Simulation summary

1. Ca-Tb-Al compound CaTbAl4 (#164): BEEF-vdW mass density 4.08 g/cm³, DOS at the Fermi level 0.51 per eV per atom